DFT results

Within r2SCAN+rVV10, C₂₄H₃₀Fe₄O₁₄ [P1̄] is found to have an elastic constant (C45) of 1.3 GPa, an elastic constant (C46) of 8.3 GPa and an elastic constant (C56) of 0.8 GPa.
CdSbP [C2] was studied in B3LYP, where its shear modulus (Hill average) equals 19.62 GPa, its Young's modulus (Hill average) equals 48.98 GPa, its Poisson's ratio (Hill average) equals 0.248, its longitudinal speed of sound in a polycrystal equals 3.396 km/s, its transverse speed of sound in a polycrystal equals 1.966 km/s and its elastic Debye temperature equals 211.7 K.
Within r²SCAN, Rb₂PtNp₃O₁₂ [R3̄m] is found to have an effective density of valence states at 300 K of 6.2e+19 per cm³, a distance to the next valence band of its spin of 0.04 eV and a distance to the valence top of the other spin of 0.01 eV.
V₃PtB₄ [Pmmm] was studied in r²SCAN, where its shear modulus equals 164 GPa, its Young's modulus equals 410 GPa, its Poisson ratio equals 0.25, its density equals 8.63 g/cm³, its hydrostatic bulk modulus equals 273 GPa and its universal anisotropy index equals 0.44.
The point defect v_{S} in Cd₄TeSeS₂ [I4̄2m] was studied in r2SCAN+rVV10 with HSE06 band edges (remark: further charges may be stable), where its transition level above valence band (+2/0) equals 1.00 eV and its transition level below conduction band (+2/0) equals 0.59 eV.
Within r²SCAN, FeGeN₂ [P6₃/mmc] is found to have a lowest optical phonon at the zone centre (negative if imaginary) of 74.01 cm⁻¹.
Li₄ReO₅ [P1̄] was studied in r²SCAN, where its field gradient Vzz (Re) equals -7.00 ×10²¹ V/m², its field gradient's asymmetry (Re) equals 0.69, its quadrupole coupling size (Re) equals 328 MHz and its highest NQR line (Re) equals 91.4 MHz.
Within HSE06 + SOC, electron carriers in RbNbB₂O₆ [Pmn2₁] is found to have a Seebeck coefficient at 900 K (doping 1e+18 per cm³) of -705 μV/K, a Seebeck coefficient at 900 K (doping 1e+19 per cm³) of -507 μV/K, a Seebeck coefficient at 900 K (doping 1e+20 per cm³) of -313 μV/K and a Seebeck coefficient at 900 K (doping 1e+21 per cm³) of -134 μV/K.
Within HSE06, Y6CrGe2S14 [P1] is found to have a calculated least direct gap of 1.74 eV.
Within r²SCAN, Sr6Au5P [Immm] is found to have a mean Bader basin volume (Sr) of 19.3 Å³, a mean Bader basin volume (Au) of 35.2 Å³ and a mean Bader basin volume (P) of 35.6 Å³.
YCuPO [P4/nmm] was studied in r²SCAN, where its permittivity at 633 nm (ε1) equals 7.1 and its permittivity at 633 nm (ε2) equals 2.6.
Sr₄HfPbO₈ [P2/m] was studied in r²SCAN, where its electron effective mass equals 0.56 m_e.
TlZnRuCl₆ [P312] was studied in r2SCAN+rVV10, where its formation energy equals -1.1 eV/atom.
Within HSE06 + SOC, electron carriers in AuRhS₂ [R3̄m] is found to have a Seebeck coefficient at 300 K (doping 1e+18 per cm³) of -529 μV/K, a Seebeck coefficient at 300 K (doping 1e+19 per cm³) of -333 μV/K, a Seebeck coefficient at 300 K (doping 1e+20 per cm³) of -152 μV/K and a Seebeck coefficient at 300 K (doping 1e+21 per cm³) of -43 μV/K.
Within r²SCAN, SrYPt₂As₂ [P6₃/mmc] is found to have a mean Bader charge (Sr) of 1.45 e, a mean Bader charge (Y) of 1.89 e, a mean Bader charge (Pt) of -1.09 e and a mean Bader charge (As) of -0.59 e.
HgP₂ [R3m] was studied in r²SCAN, where its mean electronic permittivity equals 16.80, its mean static permittivity equals 17.7, its mean polar phonon equals 3 meV and its mean phonon equals 25 meV.
Within r²SCAN, La₄AgAuN [Cmcm] is found to have a mean Bader basin volume (La) of 25.4 Å³, a mean Bader basin volume (Ag) of 38.2 Å³, a mean Bader basin volume (Au) of 39.9 Å³ and a mean Bader basin volume (N) of 15.1 Å³.
Ti4MnPt5 [Pmmm] was studied in r2SCAN + SOC, where its magnetic anisotropy constant equals 1.94 MJ/m³, its magnetic anisotropy energy equals 1.8 meV per magnetic atom and its spin magnetisation equals 0.10 T.
La3PtAg2 [Cmmm] was studied in r²SCAN, where its mean Bader charge (La) equals 1.37 e, its mean Bader charge (Pt) equals -1.86 e and its mean Bader charge (Ag) equals -1.12 e.
BaSr₂LaRh [P4/mmm] was studied in r²SCAN, where its magnetisation equals 0.010 T and its spin polarisation at Fermi level equals -16 %.
Dy₅Tl₃ [P6₃/mcm] was studied in r²SCAN, where its net moment without 4f moments equals 0.00 μB per formula unit.
Within HSE06, orthorhombic cesium lead tribromide is found to have an elastic constant C33 of 21.8 GPa, an elastic constant C44 of 5.4 GPa and an elastic constant C66 of 6.5 GPa.
Within r²SCAN, Y₃Ga₂ [I4/mcm] is found to have an energy above hull of 0.0 meV/atom, a cohesive energy of 4.26 eV/atom and a density of 5.35 g/cm³.
The (100) surface of HgZnS2 [P-4m2] (ending in ZnS over HgS, from the bulk band edges) was studied in r²SCAN, where its surface electron affinity equals 4.9 eV.
AgAl3As2Te2 [P-4m2] (+0.8% biaxial strain in the (100) plane) was studied in PBEsol, where its lowest optical phonon at the zone centre (negative if imaginary) equals 32.36 cm⁻¹.
ThAs₂ (thorium diarsenide) [Pnma] was studied in r²SCAN, where its mean Bader charge (Th) equals 1.96 e and its mean Bader charge (As) equals -0.98 e.
ZrSe5 [Cmcm] was studied in r2SCAN+rVV10, where its elastic constant (C44) equals 1.8 GPa, its elastic constant (C55) equals 36.3 GPa and its elastic constant (C66) equals 6.3 GPa.
a monoclinic neodymium phosphate (001)/scheelite hafnium germanate (112) junction was studied in r2SCAN+rVV10 with HSE06 band edges (remark: 4f levels left out), where its valence offset (film less substrate) equals -0.661 eV and its conduction offset (film less substrate) equals 0.611 eV.
The (111) surface of vacancy-ordered double perovskite Rb2HfCl6 [Fm-3m] (17.5 Å film) was studied in PBEsol, where its surface ionization energy equals 6.9 eV.
Within r2SCAN, of the electrons alone, at long wavelengths, Hf7TiO16 [P-4m2] is found to have a birefringence of 0.006 and a refractive index of 2.218.
Within r²SCAN, MgZrCoRh [P4mm] is found to have a field gradient Vzz (Rh) of -4.26 ×10²¹ V/m² and a field gradient's asymmetry (Rh) of 0.00.
Rb₃H₃As₂O₈ [P1] was studied in r²SCAN, where its mean Bader charge (Rb) equals 0.89 e, its mean Bader charge (H) equals 0.63 e, its mean Bader charge (As) equals 2.77 e and its mean Bader charge (O) equals -1.26 e.